Simulation summary

Formula; Space group; Theory; Volume magnetization μ0M [T]
LiMnSc₄S₈; Cm; r2SCAN meta-GGA; 0.16